When MgAl2Se4 [Fd-3m] is calculated with r2SCAN+rVV10, the crystallographic density Dx is 4.25 g/cc and the cohesive energy (E_coh) is 3.99 eV atom⁻¹.
We ran r2SCAN+rVV10 on V2BiLaO8 [I-4m2, tetragonal] and found that its crystallographic density Dx is 5.47 g/cc, its energy relative to competing phases is 17 meV/atom and its cohesive energy (E_coh) is 6.01 eV atom⁻¹.
When hexagonal SnNi3 is calculated with r2SCAN meta-GGA, the crystallographic density Dx is 9.77 g/cc, the energy relative to competing phases is 8 meV/atom, the cohesive energy (E_coh) is 4.43 eV atom⁻¹ and the density of states at the Fermi energy is 0.51 per eV per atom.
When Ag2KSbS4 [I-42m, tetragonal] is calculated with r2SCAN meta-GGA, the crystallographic density Dx is 4.13 g/cc, the energy relative to competing phases is -1 meV/atom and the cohesive energy (E_coh) is 3.11 eV atom⁻¹.
We ran r2SCAN+rVV10 on ThRhTe [P4/nmm, tetragonal] and found that its crystallographic density Dx is 10.03 g/cc, its cohesive energy (E_coh) is 5.93 eV atom⁻¹ and its density of states at the Fermi energy is 0.369 per eV per atom.
When hexagonal ZnLiSb is calculated with r2SCAN+rVV10, the crystallographic density Dx is 5.38 g/cc, the energy relative to competing phases is -52 meV/atom and the cohesive energy (E_coh) is 2.47 eV atom⁻¹. Measurements on ZnLiSb (P63mc) find a density of 5.222 g/cm³ (GaGeLi type).
We ran DFT (PBE) on TiBeN2 [Pna21, orthorhombic] and found that its crystallographic density Dx is 3.61 g/cc, its energy relative to competing phases is 101 meV/atom and its cohesive energy (E_coh) is 6.09 eV atom⁻¹.
We ran r2SCAN meta-GGA on OsCrBa2O6 [Fm-3m, cubic] and found that its crystallographic density Dx is 8.03 g/cc, its energy relative to competing phases is 22 meV/atom and its cohesive energy (E_coh) is 5.66 eV atom⁻¹.